Within GFN1-xTB (tight binding), diamond-cubic germanium is found to have a cell volume V of 195.1 Å³ and a number of atoms in the cell of 8.